GaGeTe (R-3m), temperature: 600, doping: 20
functional: PBEsol
electron conductivity effective mass m*c (n = 10²⁰ cm⁻³, T = 600 K): 0.20 m₀
Fermi surface complexity factor at 600 K for an electron concentration of 10²⁰ cm⁻³: 6.5
n-type PF_max (best axis, 600 K, τ = 10 fs): 40.2 μW/(cm K²)
inertial (conductivity) effective mass at 600 K with 10²⁰ holes/cm³: 0.31 m₀
p-type Fermi surface complexity factor Nv*K* at 10²⁰ cm⁻³ and 600 K: 1.3
(S²σ)_max for hole doping along the highest-PF axis (CRTA, τ = 10 fs, T = 600 K): 16.3 μW/(cm K²)

Li3AlP2 (No. 115), temperature: 600, doping: 20
functional: r²SCAN
electron conductivity effective mass m*c (n = 10²⁰ cm⁻³, T = 600 K): 0.43 m₀
Fermi surface complexity factor at 600 K for an electron concentration of 10²⁰ cm⁻³: 3.1
n-type PF_max (best axis, 600 K, τ = 10 fs): 24.8 μW/(cm K²)
inertial (conductivity) effective mass at 600 K with 10²⁰ holes/cm³: 0.72 m₀
p-type Fermi surface complexity factor Nv*K* at 10²⁰ cm⁻³ and 600 K: 3.6
(S²σ)_max for hole doping along the highest-PF axis (CRTA, τ = 10 fs, T = 600 K): 42.7 μW/(cm K²)

Cu2ZnGeTe4 (No. 25), temperature: 600, doping: 20
functional: r²SCAN
electron conductivity effective mass m*c (n = 10²⁰ cm⁻³, T = 600 K): 0.39 m₀
Fermi surface complexity factor at 600 K for an electron concentration of 10²⁰ cm⁻³: 2.6
inertial (conductivity) effective mass at 600 K with 10²⁰ holes/cm³: 0.60 m₀
p-type Fermi surface complexity factor Nv*K* at 10²⁰ cm⁻³ and 600 K: 1.4
dual-sign Seebeck coefficient at 600 K: 19 uV/K